DFT results

When Mg₂Pt₁₃Ag₅ intermetallic (space group R-3m) is calculated with r2SCAN meta-GGA, the volume of the unit cell (hexagonal axes, 120 atoms) is 1874 Å³.
We ran PET-MAD-S 1.6+D3(BJ) (machine-learned potential) on La₄SeS₃At₄ (space group Cm) and found that its volume of the unit cell is 885.4 Å³ and its number of formula units Z is 2.
When dhcp aluminum is calculated with SevenNet-0 (machine-learned potential), the unit-cell volume is 65.82 Å³ and the number of atoms in the cell is 4.
We ran r2SCAN+rVV10 on BiBr3 (space group C2/m) and found that its unit cell volume (Z = 4) is 564.2 Å³.